Simulation summary

We ran DFT-r2SCAN on tetragonal Y₂RuZnC (space group P4/mmm, tetragonal) (+2% biaxial strain in the (100) plane) and found that its cell length c is 3.948 angstrom, its D_calc is 6.031 g/cm³, its average nearest-neighbor distance is 2.417 angstrom, its shortest C nearest-neighbour distance is 1.974 angstrom, its maximum first-shell bond length around carbon is 1.974 angstrom and its out-of-plane strain normal to (100) is -0.653 %. When tetragonal ZrO₂ (+3% uniaxial strain along [100]) is calculated with DFT-r2SCAN, the cell length c is 5.216 angstrom, the D_calc is 5.967 g/cm³, the average nearest-neighbor distance is 2.076 angstrom, the shortest Zr nearest-neighbour distance is 2.061 angstrom, the maximum first-shell bond length around zirconium is 2.107 angstrom and the mean transverse strain ε_trans is -0.930 %. Experimentally, unstrained ZrO2 (tetragonal, P42/nmc) has a = 3.653, c = 5.293 Å (phase stable at 1170-2370 C) and a density of 6.1 g/cm³ (high-temperature form). We ran DFT-r2SCAN on rhombohedral YGaCO (space group R3̄m, rhombohedral) (-3% uniaxial strain along [1-100]) and found that its cell length c is 31.61 angstrom, its D_calc is 5.769 g/cm³, its average nearest-neighbor distance is 2.073 angstrom, its shortest O nearest-neighbour distance is 1.929 angstrom, its maximum first-shell bond length around oxygen is 1.929 angstrom and its mean transverse strain ε_trans is 0.726 %.